Computed values

Within BEEF-vdW, PdAuIn2 [Fm-3m, cubic] is found to have a unit-cell volume (Z = 4) of 320.1 Å³.
Within DFT (r2SCAN), EuHf3N5 [Cmcm, orthorhombic] is found to have a conventional cell volume (36 atoms) of 460.4 Å³.
Within rVV10, C8H12N4 [P-1] is found to have a unit cell volume (24 atoms) of 220.7 Å³ and a volume per atom of 9.197 Å³.
Within TM, Pb5SnS5Te [P3m1, trigonal] is found to have a cell volume of 328.4 Å³ and a number of formula units Z of 1.
Ir2PtNiSi4 [Pm] was studied in DFT (PBEsol), where its cell volume equals 110.9 Å³ and its number of formula units Z equals 1.
C2Si3 [Imm2, orthorhombic] was studied in DFT-LDA, where its cell volume (Z = 4) equals 229.8 Å³ and its volume per atom equals 11.49 Å³.
Within DFT (PBEsol), Li4Ru3NiO8 [R-3m, rhombohedral] is found to have a volume of the unit cell (hexagonal axes) of 431.1 Å³, a number of atoms in the cell of 48 and a volume per atom of 8.981 Å³.
IrCoAl2 [Fm-3m, cubic] was studied in MACE-MPA-0 (machine-learned potential), where its cell volume equals 205.3 Å³, its number of atoms in the cell equals 16 and its volume per atom equals 12.83 Å³.
Within DFT (r2SCAN), Ge13Si16P3 [P1, triclinic] is found to have a unit cell volume (32 atoms) of 666.9 Å³.
Within DFT (r2SCAN), Zr4Co2In4Sn [Cmmm, orthorhombic] is found to have a unit cell volume (Z = 2) of 449.5 Å³ and a volume per atom of 20.43 Å³.
Within DFT (r2SCAN), VRuPt3 [C2/m, monoclinic] is found to have a unit cell volume (20 atoms) of 289.0 Å³.
Within DFT (PBEsol), BaLuCu2Ge2 [P-3m1, trigonal] is found to have a unit cell volume (6 atoms) of 125.2 Å³.
Sr17Cu18ZnP18 [C2, monoclinic] was studied in hybrid DFT (HSE06), where its cell volume V (108 atoms) equals 2240 Å³.
Within DFT (r2SCAN), LaPtAs [P6_3/mmc, hexagonal] is found to have a unit cell volume of 270.4 Å³, a number of formula units Z of 4 and a volume per atom of 22.53 Å³.
Within EAM (force field), Mo2WPt12 [I4/m, tetragonal] is found to have a volume of the unit cell (30 atoms) of 461.3 Å³ and a volume per atom of 15.38 Å³.
Within DFT-LDA, TiPtPd2 [P4/mmm, tetragonal] is found to have a unit cell volume of 56.84 Å³, a number of atoms in the cell of 4 and a volume per atom of 14.21 Å³.